Simulation summary

With r²SCAN, we obtain for BaSi4O9 in P321 a volume at 300 K of 11.86 Å³/atom, a density at 300 K of 3.94 g/cm³, a static bulk modulus of 122 GPa, a bulk modulus at 0 K of 119 GPa, a bulk modulus at 300 K of 118 GPa and a heat capacity at constant pressure at 300 K of 217 J/(mol K).